Computed values

- Pd6In in R-3: r²SCAN unit cell volume (hexagonal axes) 329.7 Å³, number of formula units Z 3